Simulation summary

We ran Meep, on r2SCAN with the gap of HSE06 on orthorhombic Hf3CoRh2Bi3 (Imm2) and found that its WGP ER (λ = 365 nm) is 54.9 dB and its wire-grid polarizer transmittance at 365 nm is 57 %.

We ran Meep, on r2SCAN on tetragonal Gd2Cu2Sn (P4/mbm) and found that its WGP ER (λ = 365 nm) is 26.9 dB and its wire-grid polarizer transmittance at 365 nm is 65 %.

When orthorhombic Mn3As (Cmcm) is calculated with Meep, on r2SCAN, the WGP ER (λ = 365 nm) is 30.1 dB and the wire-grid polarizer transmittance at 365 nm is 65 %.

We ran Meep, on r2SCAN+U on monoclinic CoTaRe2O5 (Pm) (gap: HSE06, wavelength: 365, period: 100, width: 30, height: 150) and found that its WGP ER (λ = 365 nm) is 20.5 dB and its wire-grid polarizer transmittance at 365 nm is 66 %.

We ran Meep, on r2SCAN on tetragonal Ni4Be2Si (I4/mmm) and found that its WGP ER (λ = 365 nm) is 20.1 dB and its wire-grid polarizer transmittance at 365 nm is 64 %.